First-principles data

Compound & Space group & Functional & Result \\
\hline
C7H4Ag3O5P & P21/c & r²SCAN+rVV10 shifted to the HSE06 gap & onset of direct absorption at 1 per μm 3.66 eV; computed onset above band gap 0.53 eV; onset of direct absorption at 10 per μm 4.08 eV; direct absorption at 589 nm 0.00 per μm; efficiency of an ideal solar cell 0.5 μm thick by direct absorption 1.3 % \\
orthorhombic Sr-Pd-Al compound SrPd$_{3}$Al$_{2}$ & Cmcm & DFT (r2SCAN) & states at the Fermi level 0.39 per eV per atom \\